First-principles data

1. CaMg2Pd9 (space group P4/mmm): DFT (r2SCAN) ε_1 at 633 nm -3.2, imaginary relative permittivity (2nk) at 633 nm 16
2. SrLaAu10 (space group Pmmm): DFT (r2SCAN) ε_1 at 633 nm -7.8, imaginary relative permittivity (2nk) at 633 nm 11
3. Ba2AuIn4Ga3 (space group P-4m2): DFT (r2SCAN) ε_1 at 633 nm -4.6, imaginary relative permittivity (2nk) at 633 nm 23
4. Mg4ZnGa2 (space group R-3m): DFT (r2SCAN) ε_1 at 633 nm -23, imaginary relative permittivity (2nk) at 633 nm 47
5. Sc2Fe3Al (space group P63/mmc): DFT (r2SCAN) ε_1 at 633 nm -2.7, imaginary relative permittivity (2nk) at 633 nm 21
6. Sr2RhIrSi2 (space group P-4m2): r2SCAN+rVV10 ε_1 at 633 nm -2.1, imaginary relative permittivity (2nk) at 633 nm 11
7. TiNb4Tc5 (space group P4/mmm): DFT (r2SCAN) ε_1 at 633 nm -1.4, imaginary relative permittivity (2nk) at 633 nm 48
8. BaMgPdSn2 (space group I-4m2): DFT (r2SCAN) ε_1 at 633 nm 3.2, imaginary relative permittivity (2nk) at 633 nm 15
9. La5BiS4 (space group I4/mmm): r2SCAN+rVV10 ε_1 at 633 nm 1.0, imaginary relative permittivity (2nk) at 633 nm 3.3
10. Y2PtSe (space group Cmcm): DFT (r2SCAN) ε_1 at 633 nm 4.0, imaginary relative permittivity (2nk) at 633 nm 6.5
11. CaY2ScAs4 (space group P2/m): DFT (r2SCAN) ε_1 at 633 nm 3.3, imaginary relative permittivity (2nk) at 633 nm 7.7
12. Mg5Pd (space group P-62m): DFT (r2SCAN) ε_1 at 633 nm -23, imaginary relative permittivity (2nk) at 633 nm 25
13. Ca2Os2Ge2C (space group C2/m): DFT (r2SCAN) ε_1 at 633 nm 8.2, imaginary relative permittivity (2nk) at 633 nm 9.3
14. LaIrPF (space group P4/nmm): DFT (r2SCAN) ε_1 at 633 nm 11, imaginary relative permittivity (2nk) at 633 nm 13
15. Sc2Rh3In2 (space group R-3m): DFT (r2SCAN) ε_1 at 633 nm 1.7, imaginary relative permittivity (2nk) at 633 nm 15
16. BaCaMgAl (space group F-43m): DFT (r2SCAN) ε_1 at 633 nm -3.6, imaginary relative permittivity (2nk) at 633 nm 20